DFT results

At the r2SCAN+U level, sarcopside-type nickel phosphate (remark: not an altermagnet) shows a current spin polarization along the optimal direction of 0.00 %, a maximum altermagnetic spin splitting of 0.00 eV and a mean altermagnetic spin-splitting energy ⟨ΔE⟩ of 0.000 eV.
At the r²SCAN level, orthorhombic FeGaO3 in Pna21 (remark: not an altermagnet) shows a current spin polarization along the optimal direction of 0.00 %, a maximum altermagnetic spin splitting of 0.00 eV and a mean altermagnetic spin-splitting energy ⟨ΔE⟩ of 0.000 eV.
At the r2SCAN+U level, O₄SiV₂ in Fd3̄m, No. 227 (remark: not an altermagnet) shows a current spin polarization along the optimal direction of 0.00 %, a maximum altermagnetic spin splitting of 0.00 eV and a mean altermagnetic spin-splitting energy ⟨ΔE⟩ of 0.000 eV.
According to r2SCAN+U, NiFeHTeO6 in P1 (remark: not an altermagnet) has a current spin polarization along the optimal direction of 0.00 %, a maximum altermagnetic spin splitting of 0.00 eV and a mean altermagnetic spin-splitting energy ⟨ΔE⟩ of 0.000 eV.
At the r²SCAN level, WFeSi in Ama2 shows a current spin polarization along the optimal direction of 33 %, a maximum altermagnetic spin splitting of 0.63 eV, a mean altermagnetic spin-splitting energy ⟨ΔE⟩ of 0.113 eV and a stabilization energy of the best altermagnetic state over the best non-altermagnetic state of 1.6 meV per magnetic atom.
At the r²SCAN level, O₄OsSc in P2/c, No. 13 (remark: not an altermagnet) shows a current spin polarization along the optimal direction of 0.00 %, a maximum altermagnetic spin splitting of 0.00 eV and a mean altermagnetic spin-splitting energy ⟨ΔE⟩ of 0.000 eV.